1. Rh5Co [P-3m1]: GGA-PBEsol cell volume 78.42 Å³, number of formula units Z 1
2. LuAg2 [I4/mmm]: GGA-PBE cell volume 123.9 Å³, number of formula units Z 2, volume per atom 20.65 Å³
3. PdNiCuIn [Pmmm]: N12 cell volume (4 atoms) 56.41 Å³
4. tellurium disulfide [P-3m1]: r²SCAN cell volume (Z = 1) 77.58 Å³
5. bismuth titanate [C2/m]: GGA-PBE cell volume 510.6 Å³, number of atoms in the cell 38
6. Hg9(BO3)2 [R-3]: GGA-PBEsol cell volume (hexagonal axes) 1059 Å³, number of formula units Z 3, volume per atom 20.76 Å³
7. SrTiBr6 [R-3m]: rev-vdW-DF2 cell volume (hexagonal axes, 24 atoms) 894.1 Å³, volume per atom 37.25 Å³
8. Cd4Cl3FAt4 [I-42m]: r2SCAN+D3(BJ) cell volume 691.1 Å³, number of formula units Z 2, volume per atom 28.80 Å³
9. BaAcGaS4 [P2_1/m]: r2SCAN+rVV10 cell volume (Z = 2) 370.7 Å³, volume per atom 26.48 Å³
10. BiMnS3 [C2/m]: rev-vdW-DF2 cell volume 433.1 Å³, number of atoms in the cell 20, volume per atom 21.66 Å³
11. Pd2InAl3 [Fmm2]: MACE-MPA-0 (machine-learned potential) cell volume (24 atoms) 413.3 Å³
12. Mn3F8·12H2O [P-1]: r2SCAN+U+rVV10 cell volume (Z = 1) 410.8 Å³
13. Li2W2P3Cl [R-3m]: r²SCAN cell volume (hexagonal axes, 24 atoms) 368.2 Å³
14. FeMn3B2 [Fmm2]: GGA-PBEsol cell volume (24 atoms) 202.5 Å³
15. HfZrO [Cmmm]: GGA-PBEsol cell volume 184.4 Å³, number of formula units Z 4
16. FrAgGeF6 [P312]: r²SCAN cell volume (9 atoms) 186.8 Å³, volume per atom 20.76 Å³